pyrochlore Lu2V2O7 (space group Fd-3m) was studied in r²SCAN+U, where its density ρ equals 7.71 g/cc and its energy above the convex hull of competing phases equals 35 meV atom⁻¹.
Hf4Co2In4Sn (space group P2/m) was studied in r2SCAN, where its density ρ equals 10.72 g/cc, its energy above the convex hull of competing phases equals 15 meV atom⁻¹, its cohesive energy per atom equals 4.68 eV atom⁻¹ and its DOS at the Fermi level equals 0.38 per eV per atom.
Within r2SCAN, MgUB2O7 (space group Pbcm) is found to have a density ρ of 4.64 g/cc, an energy above the convex hull of competing phases of -4 meV atom⁻¹ and a cohesive energy per atom of 6.53 eV atom⁻¹. As measured, MgUB2O7 (Pbcm) has a density of 4.7 g/cm³ (orthorhombic, X-ray diffraction).
Within r²SCAN+rVV10, CsCuF6 (space group R-3) is found to have a density ρ of 4.15 g/cc, an energy above the convex hull of competing phases of 29 meV atom⁻¹ and a cohesive energy per atom of 2.96 eV atom⁻¹.
Within r²SCAN+rVV10, MgVI4 (space group R-3m) is found to have a density ρ of 4.85 g/cc, an energy above the convex hull of competing phases of 2 meV atom⁻¹ and a cohesive energy per atom of 3.13 eV atom⁻¹.
Cu2ICl (space group P-4m2) was studied in PBEsol, where its density ρ equals 5.392 g/cc, its mean distance to the closest neighbouring atom equals 2.390 angstrom, its mean separation ⟨d⟩ between iodine and its 4 closest neighbors equals 2.547 angstrom and its mean separation ⟨d⟩ between chlorine and its 4 closest neighbors equals 2.338 angstrom.
BaSnMo2O6 (space group R3m) was studied in r2SCAN, where its density ρ equals 6.82 g/cc, its energy above the convex hull of competing phases equals 187 meV atom⁻¹, its cohesive energy per atom equals 5.46 eV atom⁻¹ and its DOS at the Fermi level equals 0.51 per eV per atom.
Within r2SCAN, pyrite-type plumbic oxide is found to have a density ρ of 10.28 g/cc, an energy above the convex hull of competing phases of 35 meV atom⁻¹, a cohesive energy per atom of 3.76 eV atom⁻¹ and a DOS at the Fermi level of 0.04 per eV per atom. In experiments on PbO2 (rutile, P42/mnm), the cohesive energy is 232.3 kcal/mol, or 3.358 eV per atom. In experiments on PbO2 (tetragonal, P42/mnm), the density is 9375 kg/m³ (293 K).
RbCdIn2P3 (space group P63/mmc) was studied in r2SCAN, where its density ρ equals 4.56 g/cc, its energy above the convex hull of competing phases equals 33 meV atom⁻¹ and its cohesive energy per atom equals 2.78 eV atom⁻¹.
GdCu2Sn2 (space group P4/nmm) was studied in r2SCAN, where its density ρ equals 8.49 g/cc, its energy above the convex hull of competing phases equals 20 meV atom⁻¹, its cohesive energy per atom equals 4.04 eV atom⁻¹ and its DOS at the Fermi level equals 0.30 per eV per atom.
TaNbO5 (space group P-1) was studied in r²SCAN+D4, where its density ρ equals 7.04 g/cc and its energy above the convex hull of competing phases equals 2 meV atom⁻¹.
Mn3Pd7O20 (space group P2/m) was studied in r²SCAN+U, where its density ρ equals 6.02 g/cc and its energy above the convex hull of competing phases equals 44 meV atom⁻¹.
Within r²SCAN+D4, GeCl2F2 (space group P21/c) is found to have a density ρ of 2.48 g/cc and an energy above the convex hull of competing phases of 17 meV atom⁻¹.
Within vdW-DF3-opt2, Cs2NaAlP2 (space group Ibam) is found to have a density ρ of 3.70 g/cc and an energy above the convex hull of competing phases of -65 meV atom⁻¹.
Within r2SCAN, SrLa2BeO5 (space group I4/mcm) is found to have a density ρ of 6.23 g/cc, an energy above the convex hull of competing phases of 55 meV atom⁻¹ and a cohesive energy per atom of 6.42 eV atom⁻¹.
Within r2SCAN, Cs2TlTaS4 (space group Cmc21) is found to have a density ρ of 4.67 g/cc, an energy above the convex hull of competing phases of 29 meV atom⁻¹ and a cohesive energy per atom of 4.18 eV atom⁻¹.
Within r²SCAN+rVV10, Rb4OI2 (space group I4/mmm) is found to have a density ρ of 3.73 g/cc, an energy above the convex hull of competing phases of -5 meV atom⁻¹ and a cohesive energy per atom of 2.79 eV atom⁻¹.
Within r2SCAN, Na2Fe2TeSe3 (space group C2) is found to have a density ρ of 3.87 g/cc, an energy above the convex hull of competing phases of 54 meV atom⁻¹ and a cohesive energy per atom of 3.36 eV atom⁻¹.
Na2Fe5F12 (space group P-1) was studied in r²SCAN+U, where its density ρ equals 3.64 g/cc and its energy above the convex hull of competing phases equals 59 meV atom⁻¹.
Within r²SCAN+rVV10, chromium dichloride (space group C2/m) is found to have a density ρ of 3.03 g/cc, an energy above the convex hull of competing phases of -30 meV atom⁻¹ and a cohesive energy per atom of 3.57 eV atom⁻¹. Experiment gives CrCl2 (Pnnm) a density of 2.93 g/cm³ and a cohesive energy of 3.58 eV per atom (heats of formation).
sodium cobalt diphosphate (space group C2/c) was studied in r2SCAN, where its density ρ equals 3.39 g/cc, its energy above the convex hull of competing phases equals 20 meV atom⁻¹ and its cohesive energy per atom equals 5.02 eV atom⁻¹.
Zr3BeC3 (space group R3m) was studied in PBE, where its density ρ equals 6.31 g/cc, its energy above the convex hull of competing phases equals 14 meV atom⁻¹, its cohesive energy per atom equals 7.30 eV atom⁻¹ and its DOS at the Fermi level equals 0.14 per eV per atom.
Within PBEsol, Cs7AuC58 (space group P2/m) is found to have a density ρ of 3.26 g/cc and a DOS at the Fermi level of 0.27 per eV per atom.
Within r2SCAN, BaThF6 (space group C2) is found to have a density ρ of 6.73 g/cc, an energy above the convex hull of competing phases of -30 meV atom⁻¹ and a cohesive energy per atom of 6.04 eV atom⁻¹. When BaThF6 (phase not stated) is measured, the density is 6.7 g/cm³.